Simulation summary

Calculations on rhombohedral Ag2Pd7Y3 in R-3m, #166 with DFT (r2SCAN) yield a colour CIELAB (L*) of 81, a colour CIELAB (a*) of 0.00, a colour CIELAB (b*) of 0.00 and a colour CIELAB (C*) of 0.00. With DFT (r2SCAN), we obtain for hexagonal Al3Mg3PdSn2 in P-62m, #189 a colour CIELAB (L*) of 83, a colour CIELAB (a*) of 4, a colour CIELAB (b*) of -1 and a colour CIELAB (C*) of 5. Calculations on trigonal Ba2Ni3 in P-3m1, #164 with r2SCAN+rVV10 yield a colour CIELAB (L*) of 74, a colour CIELAB (a*) of 0.00, a colour CIELAB (b*) of -1 and a colour CIELAB (C*) of 1. Calculations on monoclinic Ba2LaSe4Sr in P2/m, #10 with r2SCAN+rVV10 yield a colour CIELAB (L*) of 38, a colour CIELAB (a*) of -2, a colour CIELAB (b*) of -13 and a colour CIELAB (C*) of 13. With DFT (r2SCAN), we obtain for rhombohedral Au4CuIn2La in R-3m, #166 a colour CIELAB (L*) of 84, a colour CIELAB (a*) of -2, a colour CIELAB (b*) of 7 and a colour CIELAB (C*) of 7. With DFT (r2SCAN), we obtain for tetragonal Al5RhSr in P4/mmm, #123 a colour CIELAB (L*) of 81, a colour CIELAB (a*) of -1, a colour CIELAB (b*) of 1 and a colour CIELAB (C*) of 1. Calculations on cubic Fe15Si in Pm-3m, #221 with DFT (r2SCAN) yield a colour CIELAB (L*) of 77, a colour CIELAB (a*) of 1, a colour CIELAB (b*) of 3 and a colour CIELAB (C*) of 3. With DFT (r2SCAN), we obtain for Ba2Zn3Al4Ge in P-4m2 a colour CIELAB (L*) of 79, a colour CIELAB (a*) of 2, a colour CIELAB (b*) of -2 and a colour CIELAB (C*) of 3. Calculations on tetragonal LiMgSn2Sr in I-4m2, #119 with DFT (r2SCAN) yield a colour CIELAB (L*) of 76, a colour CIELAB (a*) of -6, a colour CIELAB (b*) of 9 and a colour CIELAB (C*) of 11. Calculations on trigonal CuGa2Rh3 in P-3m1, #164 with DFT (r2SCAN) yield a colour CIELAB (L*) of 77, a colour CIELAB (a*) of -1, a colour CIELAB (b*) of 1 and a colour CIELAB (C*) of 1. With DFT (r2SCAN), we obtain for cubic Rh3Ti5 in Im-3m, #229 a colour CIELAB (L*) of 83, a colour CIELAB (a*) of 0.00, a colour CIELAB (b*) of 16 and a colour CIELAB (C*) of 16. Calculations on SnTeSe3 in P63mc with r2SCAN+rVV10 yield a colour CIELAB (L*) of 80, a colour CIELAB (a*) of 2, a colour CIELAB (b*) of -2 and a colour CIELAB (C*) of 3.